Simulation summary

- orthorhombic Pb2ReO5 in Ibam: PBEsol unit cell volume 506.2 Å³, number of formula units Z 4
- c-Si: LDA unit cell volume (8 atoms) 158.9 Å³
- orthorhombic MgLaScO4 in Aem2: PBEsol unit cell volume 349.4 Å³, number of atoms in the cell 28
- orthorhombic Pb2HgCl6 in Pmc2_1: r2SCAN+rVV10 unit cell volume (18 atoms) 431.5 Å³
- α-Cr: r2SCAN unit cell volume (2 atoms) 22.42 Å³
- monoclinic BaNCTeCl in P2_1/m: PBE unit cell volume (10 atoms) 284.6 Å³, volume per atom 28.46 Å³
- In2GaAsSb2 in Cm: r2SCAN unit cell volume (12 atoms) 296.3 Å³
- KAgO2 in Cmcm: HSE06 unit cell volume (Z = 4) 308.2 Å³
- tetragonal CaAgN in P4_2/mmc: r2SCAN unit cell volume 105.0 Å³, number of formula units Z 2
- trigonal LiGdMg10Se12 in P3m1: r2SCAN unit cell volume (24 atoms) 504.5 Å³
- tetragonal HfCuSi2 in P4/nmm: r2SCAN unit cell volume (8 atoms) 120.4 Å³
- rhombohedral Ti2TaMo4 in R-3m: r2SCAN unit cell volume (hexagonal axes) 336.0 Å³, number of formula units Z 3
- monoclinic Au2In5 in C2/m: HSE06 unit cell volume 335.0 Å³, number of atoms in the cell 14, volume per atom 23.93 Å³
- monoclinic RbKTl2Br3Cl in Pm: PET-MAD-S 1.6 (machine-learned potential) unit cell volume 296.5 Å³, number of formula units Z 1
- hexagonal SrZrRu6Si4 in P6/mmm: SevenNet-0 (machine-learned potential) unit cell volume 194.7 Å³, number of formula units Z 1
- rhombohedral Rb4PI in R-3m: HSE06 unit cell volume (hexagonal axes, Z = 3) 922.1 Å³
- monoclinic C10H8Er2N4O14S in C2/c: r2SCAN+rVV10 unit cell volume (156 atoms) 1666 Å³
- monoclinic RuCoNi in Cm: revTPSS unit cell volume (Z = 4) 138.9 Å³, volume per atom 11.58 Å³
- tetragonal RbK2H2F in I4/mmm: SevenNet-0 (machine-learned potential) unit cell volume 271.1 Å³, number of formula units Z 2, volume per atom 22.59 Å³
- rhombohedral Ti2V3W in R-3m: PBEsol unit cell volume (hexagonal axes) 269.7 Å³, number of atoms in the cell 18
- rhombohedral FrCrS2 in R-3m: r2SCAN unit cell volume (hexagonal axes, Z = 3) 287.5 Å³
- tetragonal FeAuNi in I4mm: BLYP unit cell volume 87.70 Å³, number of atoms in the cell 6, volume per atom 14.62 Å³
- orthorhombic LuNiC2 in Amm2: r2SCAN unit cell volume 91.76 Å³, number of formula units Z 2
- monoclinic Ba8Sr2Ga in C2/m: r2SCAN unit cell volume (22 atoms) 1274 Å³, volume per atom 57.91 Å³